rhombohedral Ca$_{2}$Ti$_{7}$O$_{16}$ (R$\bar{3}$, rhombohedral), at 300 K by DFT (r2SCAN) -> cubic-to-harmonic force ratio in percent at classical thermal displacements 12, four-phonon percentage of the total scattering rate of heat-carrying phonons 11, 100 × κ$_{C}$/(κ$_{P}$ + κ$_{C}$) 39
orthorhombic C$_{17}$H$_{14}$O$_{3}$ (Cmc2$_{1}$, orthorhombic) by r2SCAN+rVV10 -> G-modulus 5.6 GPa, modulus of elasticity in tension 14.6 GPa, Poisson's ratio 0.30, calculated density 1.47 g/cm3, bulk modulus (K) 11.9 GPa, universal anisotropic index 1.5
rhombohedral ScInSe$_{2}$ (R$\bar{3}$m, rhombohedral) by r2SCAN+SOC (remark: The undoped crystal's own electrons and holes change the coefficient by 10 μV/K or more up to 10¹⁹ per cm³ at 600 K and up to 10¹⁹ at 900 K, and the second set's often at heavier doping and lower temperature too. Those values hang on the gap, and on giving electrons and holes the same relaxation time. r2SCAN usually makes a gap too narrow. HSE06 gives these bands a gap of 0.44 eV) -> thermopower S (undoped, a direction, 600 K) -28 uV/K, thermopower S (undoped, a direction, 900 K) -35 uV/K, Seebeck coefficient S$_{c}$ of the undoped material at room temperature 421 uV/K, Seebeck coefficient S$_{c}$ of the undoped material at 600 K 242 uV/K, Seebeck coefficient S$_{c}$ of the undoped material at 900 K 186 uV/K
monoclinic HfO$_{2}$(11$\bar{1}$) covered by Sc$_{2}$C(01$\bar{1}$1) by r2SCAN+rVV10 -> shortest interatomic distance across the interface 2.12 angstrom, interface dipole Δ -0.60 eV
tetragonal HfNi$_{2}$Si$_{2}$ (I4/mmm, tetragonal) by DFT (r2SCAN) (remark: without LO-TO splitting) -> highest Γ-point phonon frequency 516 cm^-1
alpha-CF4 (C2/c), at 2 GPa by DD-r2SCANH -> calculated bandgap energy 17.3 eV
monoclinic Pt$_{2}$CuZn$_{4}$ (P2$_{1}$/c, monoclinic) by DFT (r2SCAN) -> real part of the dielectric function at 633 nm -8.2, imaginary dielectric function ε$_{2}$(633 nm) 13
trigonal HfZrSnC (P$\bar{3}$m1, trigonal) by DFT (r2SCAN) -> reflectance (λ = 450 nm) 49 %, reflectance (λ = 550 nm) 47 %, reflectance (λ = 633 nm) 47 %, reflectance (λ = 650 nm) 48 %